{"compound": "HfNbO4", "space_group": "I41/amd", "method": "PET-OMAD-S (machine-learned potential)", "volume of the unit cell [Å³]": 248.1, "number of atoms in the cell": 24}
{"compound": "AgScSnO4", "space_group": "I-4", "method": "MS1", "conventional cell volume (Z = 2) [Å³]": 258.1}